compound; symmetry; functional; result
YSiTe₃; P3̄1m; HSE06+D3; volume of the conventional unit cell (Z = 2) 336.7 Å³
Na2MgGeTe4; I-4; r2SCAN+rVV10; "volume of the conventional unit cell 540.8 Å³; number of atoms in the cell 16"
BaBiMgOsO6; R3; HSE; volume of the conventional unit cell (hexagonal axes, 30 atoms) 395.7 Å³
ScAgSn; Amm2; PET-OMat-S (machine-learned potential); volume of the conventional unit cell (Z = 2) 128.0 Å³
KTlS; P3m1; DFT-LDA; volume of the conventional unit cell (3 atoms) 87.32 Å³
Ba2NiZn; Amm2; r2SCAN+rVV10; volume of the conventional unit cell (8 atoms) 260.7 Å³
CuAl2-type FeGe₂; -; rSCAN; "volume of the conventional unit cell (12 atoms) 171.6 Å³; volume per atom 14.30 Å³"
GaAlBSb₃; P3m1; PET-MAD-S 1.6 (machine-learned potential); volume of the conventional unit cell (12 atoms) 304.1 Å³